According to r²SCAN, cubic perovskite ScRh3B has a superconducting temperature at other mu star (0.10) of 0.17 K and a superconducting temperature at other mu star (0.16) of 0.00 K.
At the r²SCAN level, tetragonal Y5SiS4 (#87) shows a superconducting temperature at other mu star (0.10) of 0.39 K and a superconducting temperature at other mu star (0.16) of 0.00 K.
According to r²SCAN, YAu2 (I4/mmm) has a superconducting temperature at other mu star (0.10) of 0.00 K and a superconducting temperature at other mu star (0.16) of 0.00 K.
According to r²SCAN, hexagonal ScRuGe (#189) has a superconducting temperature at other mu star (0.10) of 0.37 K and a superconducting temperature at other mu star (0.16) of 0.00 K.